With r2SCAN+rVV10 with HSE06 band edges, we obtain for Fm-3m KCl(100) on Fm-3m CsF(100) a VBO (film − the substrate) of 1.59 eV and a CBO (film − the substrate) of 0.843 eV.